First-principles data

compound; symmetry; theory; real part ε1 of the complex permittivity for 633 nm light; imaginary part of the dielectric function at 633 nm
cubic AlGaRh2; #225; r2SCAN; 2.0; 14
ScMg2Zn9; R-3m; r2SCAN; -1.1; 35
trigonal CuSn7Zr10; #162; r2SCAN; 5.8; 18
hexagonal Al3Ge2Y3Zn; #189; r2SCAN; 5.4; 27
orthorhombic NTiZr; #59; r2SCAN; -1.2; 22
tetragonal Mo5ScW4; #123; r2SCAN; -6.1; 34
hexagonal BaS3Ta; #194; r2SCAN; 8.2; 1.1
cubic AuCu3Sn; #198; r2SCAN; -19; 11
orthorhombic AsCa2Pd8; #38; r2SCAN; -6.9; 20
trigonal Cu2RuZr3; #164; r2SCAN; -5.0; 18
Ti4MnPd; P4/mmm; r2SCAN; -3.6; 20
tetragonal Au4Ga3La2Zn; #115; r2SCAN; -5.7; 16
monoclinic CS2V6; #12; r2SCAN; -1.8; 28
Sr2PtSbN; P4/mmm; r2SCAN+rVV10; 2.7; 4.3
monoclinic Au5Zn; #12; r2SCAN; -14; 3.5
monoclinic Ca2In3Rh2; #12; r2SCAN; -2.0; 16
orthorhombic CRu2ScSi; #63; r2SCAN; 3.0; 22
Sc2Hf2Sn2C; I4/mmm; r2SCAN; 6.9; 16
rhombohedral ClZr; #166; r2SCAN+rVV10; 10; 6.7
TiCoIrAl; F-43m; r2SCAN; 15; 13
hexagonal Cu3LaRh2; #191; r2SCAN; -8.5; 21
cubic Ba3CaPt; #221; r2SCAN; -6.4; 6.3
orthorhombic IrSiTa; #62; r2SCAN; 11; 27
tetragonal Al2Ir2Sr; #139; r2SCAN; 4.2; 27
simple cubic Sb; -; r2SCAN+rVV10; -41; 9.4
tetragonal Al2Cu4Sr; #140; r2SCAN; -5.2; 8.5
Hf2Pd2Au2InAl; P-4m2; r2SCAN; -2.7; 13
cubic CHf3N3Zr; #221; r2SCAN; -10; 3.0
Ta5RuRh4; P4/mmm; r2SCAN; 6.6; 25
tetragonal AsCaIr2Si; #129; r2SCAN; -1.1; 21
orthorhombic In3La2Pd4; #64; r2SCAN; -4.7; 16
tetragonal Ge2Ir2Nd; #129; r2SCAN; 0.64; 17